Computed values

| formula | symmetry | case | functional | remark | result |
|---|---|---|---|---|---|
| Co$_2$NiPtAl$_4$ | R$\bar{3}$m | - | r2SCAN | - | ε$_2$ at 0.5 eV excluding the intraband (Drude) term 29; ε$_2$ at 0.75 eV excluding the intraband (Drude) term 11; ε$_2$ at 1 eV excluding the intraband (Drude) term 11; ε$_2$ at 1.25 eV excluding the intraband (Drude) term 9.7; ε$_2$ at 1.5 eV excluding the intraband (Drude) term 8.3; ε$_2$ at 2 eV excluding the intraband (Drude) term 9.8 |
| CuMg3O4(2 1 0) | Pm-3m | outermost layer Mg2O2, subsurface CuMgO2 | r2SCAN | - | work function φ 3.58 eV |
| SrPbHf$_2$O$_6$ | Imm2 | -0.75% (100) biaxial strain | HSE06 | - | strong optical absorption onset E$_{onset}$ at 10 μm⁻¹ 5.065 eV; reflectance R at λ = 589 nm 12.93 %; n at 589 nm 2.123; optical constant k at λ = 589 nm 0.000; n at 193 nm 2.899; optical constant k at λ = 193 nm 0.770 |
| C$_2$H$_6$N$_{10}$O$_2$ | P$\bar{1}$ | - | G0W0+BSE | - | exciton binding energy (lowest direct state) 1.734 eV; E$_X$ (lowest bright state) 4.699 eV; RI at 589 nm (incl. excitons) 1.741 |
| NaReF$_8$ | P4/nmm | - | r2SCAN | - | m$_e$* (DOS) 16 m0; conduction band effective density of states N$_c$ at 300 K 1.7e+21 per cm³; energy of the next conduction band above the lowest one 0.00 eV; hole mass 7.6 m0; m*$_{DOS}$,h 8.9 m0; effective valence band density of states (300 K) 6.6e+20 per cm³ |
| Sr3CaS4 | Cmmm | - | PBEsol, with HSE06's band energies | - | relative contribution of acoustic modes to the resistivity of holes, to the nearest 5% 5 %; momentum scattering time of holes 11 fs; μ$_h$ (best axis, full matrix elements) 21 cm²/Vs; magnitude of the Seebeck coefficient at a hole concentration of 10¹⁸ cm⁻³ in that model 490 μV K⁻¹; hole density-of-states effective mass (HSE06 bands) 1.27 m0; hole weighted mobility μ$_w$ (mobility × DOS mass^(3/2)) 29 cm²/Vs |
| YbPtSn | P-62m | - | r2SCAN | - | modulus of elasticity in shear 32.4 GPa; Young's modulus of elasticity 87.9 GPa; Poisson ratio (ν) 0.36; volumetric mass density 12.5 g/cm3; bulk modulus −V(∂P/∂V) 99.7 GPa; Ranganathan–Ostoja-Starzewski anisotropy index 2.4 |
| NbSi$_4$C$_5$ | P3m1 | - | PBEsol | doubtful: the cell is unstable against strain in DFT | elastic constant C$_{11}$ 417.9 GPa; elastic constant C$_{12}$ 115.3 GPa; elastic constant C$_{13}$ 98.26 GPa; elastic constant C$_{33}$ 446.8 GPa; elastic constant C$_{44}$ -267.3 GPa |
| Mg6GaAl | P4/mmm | - | r2SCAN | - | bulk modulus B$_0$ 48 GPa |
| SrIn$_4$Ga | Cmcm | - | r2SCAN | - | plasma frequency ω$_p$ 4.64 eV; RMS Fermi velocity 7.29 ×10⁵ m/s; product of resistivity and mean free path 17.9 ×10⁻¹⁶ Ω m²; minimum plasma energy ħω_p 4.00 eV; largest principal plasma frequency 5.30 eV; ρ$_{0λ}$ along the best axis 13.8 ×10⁻¹⁶ Ω m² |
| SrBi$_2$Ta$_2$O$_9$ | Cmc2$_1$ | electron transport | r²SCAN with spin–orbit coupling | - | maximum power factor divided by relaxation time at 300 K 5.6 ×10¹⁰ W/(m K² s); maximum power factor divided by relaxation time at 600 K 17 ×10¹⁰ W/(m K² s); maximum power factor divided by relaxation time at 900 K 27 ×10¹⁰ W/(m K² s) |
| SrPtSi$_3$ | I4mm | - | PBEsol | - | lowest q = 0 optical phonon frequency ν$_{opt}$ (minus sign if imaginary) 121.2 1/cm; basal-plane ρ$_e$-ph at 300 K 18.67 μΩ cm; ρ$_c$ (phonon-limited, 300 K) 27.99 μΩ cm; λ$_e$-ph 0.447; electron mean free path at 300 K 8.371 nm |